Calculated properties

crystal & symmetry & case & method & result & experiment \\
\hline
Ba1 Np1 S3 & Pnma & - & r2SCAN+rVV10 & shear modulus 27.0 GPa; Young's modulus 71.0 GPa; Poisson ratio 0.32; density 5.65 g/cm³; hydrostatic bulk modulus 64.6 GPa; universal anisotropy index 0.48 & - \\
Zr5Si4 & P41212 & - & r²SCAN & shear modulus 89 GPa; Young's modulus 221 GPa & - \\
Ag2PSe3 & P212121 & - & r²SCAN & shear modulus 13.7 GPa; Young's modulus 36.3 GPa; Poisson ratio 0.32; density 5.79 g/cm³; hydrostatic bulk modulus 32.5 GPa; universal anisotropy index 0.41 & - \\
B4 Fe2 Mn1 & Immm & NSP calculation & r2SCAN+rVV10 & shear modulus 136 GPa; Young's modulus 356 GPa & - \\
ordered TiGe0.5Si0.5 & Amm2 & - & r²SCAN & shear modulus 86.6 GPa; Young's modulus 217 GPa; Poisson ratio 0.25; density 5.32 g/cm³; hydrostatic bulk modulus 144 GPa; universal anisotropy index 0.85 & - \\
Ga1 Rh1 Th1 & P-62m & - & r²SCAN & shear modulus 41.2 GPa; Young's modulus 111 GPa; Poisson ratio 0.35; density 11 g/cm³; hydrostatic bulk modulus 125 GPa; universal anisotropy index 0.16 & - \\
Al1 Hf1 Zn2 & P4/mmm & - & r²SCAN & shear modulus 80.1 GPa; Young's modulus 195 GPa; Poisson ratio 0.22; density 8.66 g/cm³; hydrostatic bulk modulus 115 GPa; universal anisotropy index 0.12 & - \\
Ge4 Sb4 Ti3 W1 & P4/nmm & - & r²SCAN & shear modulus 89 GPa; Young's modulus 213 GPa & - \\
Al1 Bi1 O3 & P2_1/c & - & r²SCAN & shear modulus 29.5 GPa; Young's modulus 74.5 GPa; Poisson ratio 0.26; density 6.80 g/cm³; hydrostatic bulk modulus 30.8 GPa; universal anisotropy index 7.6 & Al1 Bi1 O3 (perovskite, R3c): density = 8.201 g/cm³ (from unit-cell volume) \\
Mg2 N1 Rh6 & Fm-3m & - & r²SCAN & shear modulus 94.1 GPa; Young's modulus 246 GPa; Poisson ratio 0.31; density 9.32 g/cm³; hydrostatic bulk modulus 210 GPa; universal anisotropy index 0.32 & - \\
Cu1 K2 Nb1 Se4 & Fddd & - & r2SCAN+rVV10 & shear modulus 9 GPa; Young's modulus 24 GPa & - \\
Ag1 Hf1 In1 S3 & Cmcm & - & r²SCAN & shear modulus 25.3 GPa; Young's modulus 65.3 GPa; Poisson ratio 0.29; density 5.91 g/cm³; hydrostatic bulk modulus 47.2 GPa; universal anisotropy index 1.2 & - \\
Ni1 Sc2 & Fd-3m & - & r²SCAN & shear modulus 31.1 GPa; Young's modulus 83.7 GPa; Poisson ratio 0.35; density 4.50 g/cm³; hydrostatic bulk modulus 90.4 GPa; universal anisotropy index 0.18 & - \\
Al1 Ga2 Mg3 & Ibam & - & r²SCAN & shear modulus 30.9 GPa; Young's modulus 78.1 GPa; Poisson ratio 0.27; density 3.38 g/cm³; hydrostatic bulk modulus 55.1 GPa; universal anisotropy index 0.20 & - \\
Pt1 Rh1 Sb2 & P-3m1 & - & r²SCAN & shear modulus 46.7 GPa; Young's modulus 127 GPa; Poisson ratio 0.36; density 11.3 g/cm³; hydrostatic bulk modulus 148 GPa; universal anisotropy index 0.41 & - \\
B2 Ni8 Si1 & C2/m & - & r²SCAN & shear modulus 49.9 GPa; Young's modulus 140 GPa; Poisson ratio 0.40; density 8.06 g/cm³; hydrostatic bulk modulus 238 GPa; universal anisotropy index 13 & - \\
Al2 Cu1 Li1 Se4 & Pc & - & r2SCAN+rVV10 & shear modulus 24 GPa; Young's modulus 64 GPa & - \\
BaN2 & C2/c & - & r2SCAN+rVV10 & shear modulus 31 GPa; Young's modulus 79 GPa & - \\
Ca1 Ga6 Ni1 & P4/mmm & - & r²SCAN & shear modulus 37.3 GPa; Young's modulus 96.8 GPa; Poisson ratio 0.30; density 6.09 g/cm³; hydrostatic bulk modulus 79.2 GPa; universal anisotropy index 0.16 & - \\
Ag5 Ga1 & C2/m & - & r²SCAN & shear modulus 20.7 GPa; Young's modulus 58.0 GPa; Poisson ratio 0.40; density 9.88 g/cm³; hydrostatic bulk modulus 99.9 GPa; universal anisotropy index 4.1 & - \\
Sc4SiTe3 & Pm-3m & - & r2SCAN+rVV10 & shear modulus 44 GPa; Young's modulus 110 GPa & - \\
Ag1 Ga2 Sc1 & P4/mmm & - & r²SCAN & shear modulus 47.6 GPa; Young's modulus 122 GPa; Poisson ratio 0.28; density 6.93 g/cm³; hydrostatic bulk modulus 90.4 GPa; universal anisotropy index 0.16 & - \\
B3 BeS & - & - & r²SCAN & shear modulus 70 GPa; Young's modulus 169 GPa & - \\
AlV3O9 & C2/c & - & r2SCAN+U & shear modulus 35 GPa; Young's modulus 85 GPa & - \\
Mo1 O4 Ta1 & I4_1md & - & r2SCAN+U & shear modulus 93.5 GPa; Young's modulus 248 GPa; Poisson ratio 0.33; density 8.09 g/cm³; hydrostatic bulk modulus 233 GPa; universal anisotropy index 2.5 & - \\
K2 O3 S1 & P-3m1 & - & r2SCAN+rVV10 & shear modulus 12 GPa; Young's modulus 33 GPa & - \\
Ca1 O3 & Aea2 & - & r²SCAN & shear modulus 29.0 GPa; Young's modulus 77.8 GPa; Poisson ratio 0.34; density 3.03 g/cm³; hydrostatic bulk modulus 79.3 GPa; universal anisotropy index 0.88 & - \\
Zr3RhS & Cmcm & - & r²SCAN & shear modulus 63 GPa; Young's modulus 164 GPa & - \\
Ba2 F8 Pb1 & Cm & - & r²SCAN & shear modulus 23.0 GPa; Young's modulus 59.5 GPa; Poisson ratio 0.29; density 6.13 g/cm³; hydrostatic bulk modulus 36.3 GPa; universal anisotropy index 5.1 & - \\
C6 Ta7 & I4/mmm & - & r²SCAN & shear modulus 178 GPa; Young's modulus 450 GPa & - \\
As1 Ge1 Ni6 & P4/mmm & - & r²SCAN & shear modulus 85.9 GPa; Young's modulus 227 GPa; Poisson ratio 0.32; density 9.35 g/cm³; hydrostatic bulk modulus 210 GPa; universal anisotropy index 0.12 & - \\
TiTaNb6 & Amm2 & - & r²SCAN & shear modulus 33.9 GPa; Young's modulus 95.3 GPa; Poisson ratio 0.41; density 9.11 g/cm³; hydrostatic bulk modulus 168 GPa; universal anisotropy index 0.93 & - \\